When H2I3 (Fdd2) is calculated with r2SCAN+rVV10, the electrons per atom (filled shells, H 1s) is 1.0, the band centre from the Fermi level (filled shells, H 1s) is -4.76 eV, the electrons per atom (filled shells, I 5p) is 5.0 and the band centre from the Fermi level (filled shells, I 5p) is -2.11 eV.

When Co2Ni2Ir5 (C2/m) is calculated with DFT-r2SCAN, the electrons per atom (filled shells, Co 3d) is 7.6, the band centre from the Fermi level (filled shells, Co 3d) is -2.81 eV, the electrons per atom (filled shells, Ni 3d) is 8.7, the band centre from the Fermi level (filled shells, Ni 3d) is -2.24 eV, the electrons per atom (filled shells, Ir 5d) is 7.9 and the band centre from the Fermi level (filled shells, Ir 5d) is -3.74 eV.